At the DFT-r2SCAN level, CaSnO3 (Pnma) shows a total moment μ_tot of 0.00 μB per formula unit.
According to PBE+U, Sr4Sc2Ni2O9 (Fmmm) has a total moment μ_tot of 0.00 μB per formula unit.
At the r2SCAN+rVV10 level, monoclinic KBiS2 (P21/c) shows a net moment of 0.00 μB/formula unit.
At the DFT-r2SCAN level, CaSc2Si2 (P21/c) (remark: the magnetic order is undecided) shows a magnetic moment per formula unit of 0.36 μB.